Computed values

LiDyW₂O₈ (P2/c) | DFT (r2SCAN) | mean electron effective mass 5.20 electron masses
NiGeO3 (R32), R32 order with 88% unlike pairs | DFT (r2SCAN) (remark: not the ground state) | mean electron effective mass 0.30 electron masses
P2TeSe6 (R3) | r2SCAN+rVV10 | mean electron effective mass 1.80 electron masses
Hg₅Se₂Te₃ (I-4m2) | MVS | mean electron effective mass 0.06 electron masses
CsSnI₂Br perovskite (P4/mmm) | r2SCAN+rVV10 | mean electron effective mass 0.17 electron masses
Dy₆CrSi₂S₁₄ (P1) | DFT (r2SCAN) | mean electron effective mass 2.60 electron masses
Ag2NiPdF6 (P-1) | r2SCAN+U | mean electron effective mass 10.00 electron masses
CaHf₄(PO₄)₆ (R-3) | DFT (r2SCAN) | mean electron effective mass 10.00 electron masses
MgAsP (Pna2₁) | hybrid DFT (HSE06) | mean electron effective mass 0.47 electron masses
SrAl₂SiO₃N₂ (P2₁2₁2₁) | DFT (r2SCAN) | mean electron effective mass 0.40 electron masses
AgGaS₂ (R-3m), shear strain of +0.75% between the [11-20] and [1-100] directions | r2SCAN+rVV10 (remark: doubtful) | mean electron effective mass 0.32 electron masses
Li₃Y₂ScS₃Te₃ (P31m) | DFT (PBEsol) (remark: doubtful) | mean electron effective mass 1.05 electron masses
Zr₂SnS₂Se₄ (P3m1) | mBEEF | mean electron effective mass 0.53 electron masses
AgBi₂S₃Cl (P2₁/m), +1% biaxial strain parallel to (001) | DFT (PBEsol) | mean electron effective mass 0.31 electron masses
Mn(SO₄)₂·2H₂O (P-1) | r2SCAN+U+rVV10 | mean electron effective mass 7.50 electron masses
Ac₂MnFeO₆ (Cmmm) | r2SCAN+U | mean electron effective mass 1.20 electron masses